## Ti2Ge3Si in C2221, Ti 2p core level, reference: titanium, in space group 194
DFT-r2SCAN results
binding energy from the Fermi level: 453.75 eV
binding energy shift: -0.05 eV
initial state part of the shift: -0.14 eV
screening part of the shift: 0.09 eV

## Cu3Si in Pmm2, silicon 2p core state, reference: silicon, in space group 227
DFT-r2SCAN results
binding energy from the Fermi level: 99.72 eV
binding energy shift: 0.93 eV
initial state part of the shift: 1.45 eV
screening part of the shift: -0.52 eV

## BaPdSn3 in I4mm, Pd 3d core level, reference: palladium, in space group 225
DFT-r2SCAN results
binding energy from the Fermi level: 336.60 eV
binding energy shift: 1.52 eV
initial state part of the shift: 0.78 eV
screening part of the shift: 0.74 eV

## CaNi2Si2 in I4/mmm, silicon 2p core state, reference: silicon, in space group 227
DFT-r2SCAN results
binding energy from the Fermi level: 98.39 eV
binding energy shift: -0.40 eV
initial state part of the shift: 0.00 eV
screening part of the shift: -0.40 eV

## monoclinic TaTe2 in C2/m, tellurium 3d core state, reference: NiTe2, in space group 164
DFT-r2SCAN results
binding energy from the Fermi level: 572.37 eV
binding energy shift: -0.25 eV
initial state part of the shift: -0.71 eV
screening part of the shift: 0.46 eV

## δ3-MoN, nitrogen 1s core state, reference: TiN, in space group 225
DFT-r2SCAN results
binding energy from the Fermi level: 397.52 eV
binding energy shift: 0.35 eV
initial state part of the shift: 0.49 eV
screening part of the shift: -0.14 eV

## Cr3IrN in Pm-3m, nitrogen 1s core state, reference: TiN, in space group 225
DFT-r2SCAN results
binding energy from the Fermi level: 397.18 eV
binding energy shift: 0.01 eV
initial state part of the shift: -0.07 eV
screening part of the shift: 0.08 eV

## CaLaPd in I4mm, palladium 3d core state, reference: palladium, in space group 225
DFT-r2SCAN results
binding energy from the Fermi level: 336.51 eV
binding energy shift: 1.43 eV
initial state part of the shift: 0.78 eV
screening part of the shift: 0.64 eV

## HfCo2Si2 in I4/mmm, cobalt 2p core state, reference: CoTe2, in space group 164
DFT-r2SCAN results
binding energy from the Fermi level: 778.46 eV
binding energy shift: 0.40 eV
initial state part of the shift: 0.54 eV
screening part of the shift: -0.15 eV

## Ti2Ag in I4/mmm, Ag 3d core level, reference: silver, in space group 225
DFT-r2SCAN results
binding energy from the Fermi level: 368.73 eV
binding energy shift: 0.43 eV
initial state part of the shift: 0.68 eV
screening part of the shift: -0.26 eV

## Ti3AlC in Pm-3m, Al 2p core level, reference: aluminium, in space group 225
DFT-r2SCAN results
binding energy from the Fermi level: 72.03 eV
binding energy shift: -0.67 eV
initial state part of the shift: -0.91 eV
screening part of the shift: 0.25 eV

## ZrSi2 in Cmcm, Si 2p core level, reference: silicon, in space group 227
DFT-r2SCAN results
binding energy from the Fermi level: 99.10 eV
binding energy shift: 0.31 eV
initial state part of the shift: 0.70 eV
screening part of the shift: -0.39 eV

## tetragonal Pt2Si, silicon 2p3/2 core state
DFT-HSE06 results
binding energy from the Fermi level: 100.36 eV